Computed values

## AuRb in Pm-3m
r2SCAN shifted to the HSE06 gap + SOC results
refractive index extrapolated to infinite wavelength: 2.58
ion-clamped dielectric constant: 6.66
refractive index at 589 nm: 3.27
photon energy at which the direct absorption coefficient reaches 1 μm⁻¹: 1.51 eV
calculated absorption threshold measured from the band-gap energy: 1.24 eV
photon energy at which the direct absorption coefficient reaches 10 μm⁻¹: 2.04 eV

## CoSr2LiN2 in P42/mnm
r2SCAN meta-GGA results
square root of the c-axis mean-square displacement (MSD) of N at 298 K: 0.104 Å
rms displacement of N perpendicular to c at 298 K: 0.092 Å

## Hf2Co2Ir2GaAl in P-4m2, (101) surface, ending in 2 Co over GaAl
r2SCAN meta-GGA results
work function φ: 3.72 eV

## SnZr3C in Cmcm
r2SCAN meta-GGA results
mean atomic volume: 19.0 Å³ per atom

## Au(100)/Cu2CdGeSe4(001) junction
r2SCAN+rVV10 results
remark: this method failed a lab check: work of separation
ideal work of separation: 1.04 J m⁻²

## AsTe2 in C2/m
HSE06 hybrid DFT results
calculated band-gap energy: 0.00 eV

## AlLiFr2P2 in Ibam
r2SCAN+rVV10 results
calculated band-gap energy: 1.80 eV

## MgSeO in P213
HSE06 hybrid DFT results
calculated band-gap energy: 2.52 eV

## NbZrInAl in P4mm
PET-OMAD-S (machine-learned potential) results
remark: without LO-TO splitting
ω_max(Γ): 314 cm-1

## CaCs2Cl4 in I4/mmm
r2SCAN+rVV10 results
mean Bader charge on cesium atoms: 0.87 e
mean Bader charge on calcium atoms: 1.58 e
mean Bader charge on chlorine atoms: -0.83 e

## Al45V7 in C2/m
r2SCAN meta-GGA results
remark: metallic, and in good metals electrons carry most of the heat
B/G: 1.47
compressional wave velocity: 7.97 km/s
transverse speed of sound: 4.76 km/s
mean sound speed: 5.27 km/s
Debye temperature TD: 625 K
amorphous limit of the lattice thermal conductivity: 1.5 W/(m·K)

## GaPd4 in Fdd2
r2SCAN meta-GGA results
gallium electric field gradient (Vzz): 2.65 ×10²¹ V/m²
electric field gradient asymmetry η at the gallium nucleus: 0.22
magnitude of the Ga quadrupole coupling constant: 11.0 MHz
Ga NQR frequency ν_NQR (highest line): 5.53 MHz